formula; symmetry; system; functional; remark; result; experimental value
P6_3/mmc Cr2AlC(0001)/P2_1/m PbTi3O7(001); -; -; r2SCAN+rVV10; this method failed a lab check: work of separation; work of separation 2.55 J/m²; -
monolayer ZrSe2 on Cr(110); -; -; r2SCAN+rVV10; the sheet didn't stay whole; "unrelaxed work of separation 2.50 J/m²; spacing 2.12 Å; work function of the contact 4.96 eV; change of vacuum level on adding the sheet -0.0683 eV"; -
cerium formate; R3m; -; r2SCAN+U; -; site moments (Ce) 0.96 μB; -
Sn0.371Zn0.629Se; F-43m; random substitutional alloy; r2SCAN meta-GGA; The cell didn't keep the structure that is given, since its atoms moved up to 2.2 Å from their sites, so its values are those of a distorted form; formation energy -0.57 eV per atom; -
ScFeSi; P4/nmm; neutral Sc vacancy, 24-atom cell; HSEsol; -; density of states within about 0.4 eV of the Fermi level 0.402 states/eV per atom; -
Mg2SnSiN4; I-42m; -; DFT (PBEsol); -; bulk modulus 157 GPa; -
CsCeTe2; R-3m; -; r2SCAN+rVV10; Two compounds that might be among its lowest competing phases, Cs3Ce11Te18 (structure by analogy, space group C2/m, with 32 atoms in its primitive cell) and CsCe3Te5 (structure by analogy, space group Pnma, with 36 atoms in its primitive cell), went uncalculated, so the energy above the hull may be too low; energy above hull 0.0 meV/atom; -
CaLaZn(110) slab; I4mm; 5.1 Å slab; r2SCAN meta-GGA; -; "mean distance to the nearest neighbour 3.012 Å; distance between the film's outermost nuclei 2.673 Å; shortest distance between two atoms 2.963 Å"; -
germanium dioxide; Pbca; lattice fixed to that of TiO2; TPSS; -; "onset of strong absorption (10 per μm) 3.506 eV; reflectance at 589 nm 15.63 %; refractive index at 589 nm 2.291; extinction coefficient at 589 nm 0.176; refractive index at 193 nm 2.159; extinction coefficient at 193 nm 0.806"; unstrained GeO2 (phase not stated): refractive index = 2.016 (at 589 nm, cation coordination 6, mean if anisotropic)
Tl6Se2S; C2/m; -; r2SCAN+rVV10; -; "theoretical least direct gap 0.87 eV; theoretical band gap with spin-orbit coupling 0.45 eV"; -
AlTi4Si2N8; P63mc; -; r2SCAN meta-GGA; -; "density 4.29 g/cm³; energy above competing phases 76 meV/atom; cohesive energy 6.25 eV/atom"; -
Fm-3m ZrO2(111)/Pn-3m Cu2O(111); -; -; r2SCAN+rVV10; -; "work of separation 1.30 J/m²; shortest distance across 1.92 Å; interface dipole 0.0614 eV"; -
Sr2AuBiO6; C2/m; +0.8% (010) biaxial strain; HISS; -; theoretical band gap 3.64 eV; -
Na2SrHgF8; P2/m; -; r2SCAN meta-GGA; -; "energy above hull 51 meV/atom; cohesive energy 3.41 eV/atom; density 4.76 g/cm³; formation energy with spin-orbit coupling -2.467 eV/atom"; -
Na3Sr2TaS6; C2/m; -; r2SCAN with spin–orbit coupling; -; "valence spin splitting 0.00 meV; valence spin splitting coefficient α 0.00 eV Å; conduction spin splitting 0.00 meV; conduction spin splitting coefficient α 0.00 eV Å"; -
V2Co3Rh3; Pmmm; -; r2SCAN meta-GGA; -; "mean Bader charge (V) 1.19 e; mean Bader charge (Co) -0.05 e; mean Bader charge (Rh) -0.74 e"; -
ScTiAl6; P4/mmm; -; r2SCAN meta-GGA; -; "interband ε2 (0.5 eV) 57; interband ε2 (0.75 eV) 34; interband ε2 (1 eV) 19; interband ε2 (1.25 eV) 14; interband ε2 (1.5 eV) 15; interband ε2 (2 eV) 25"; -
Pb2UO2(PO4)2; P-1; at 300 K; r2SCAN meta-GGA; -; "lattice thermal conductivity (a) 1.2 W/(m K); lattice thermal conductivity (b) 0.93 W/(m K); lattice thermal conductivity (c) 0.91 W/(m K)"; -
C12H12N2O7; P2_12_12; -; r2SCAN+rVV10; -; "energy above hull 173 meV/atom; cohesive energy 5.06 eV/atom; density 1.63 g/cm³"; -
rhodium monotelluride; P6_3/mmc; -; r2SCAN meta-GGA; -; states at Fermi level with spin-orbit coupling 0.58 per eV per atom; -
Fe5Co2; R-3m; -; r2SCAN meta-GGA; -; "field gradient Vzz (Co) 0.25 ×10²¹ V/m²; field gradient's asymmetry (Co) 0.00; quadrupole coupling size (Co) 2.52 MHz; highest NQR line (Co) 0.540 MHz"; -
YAgAl4Ge2; R-3m; -; r2SCAN meta-GGA; -; "interband ε2 (3 eV) 18; interband ε2 (5 eV) 7.9"; -
TmAl3; Pm-3m; -; r2SCAN meta-GGA; -; "mean on site force constant (Tm) 195 N/m; mean on site force constant (Al) 94 N/m"; -
BaAgPuO5; C2/c; -; r2SCAN shifted to the HSE06 gap; -; "refractive index at long wavelengths 2.28; electronic permittivity 5.20; refractive index at 589 nm 2.63; birefringence at long wavelengths 0.114; birefringence at 589 nm 0.369; onset of direct absorption at 1 per μm 2.27 eV"; -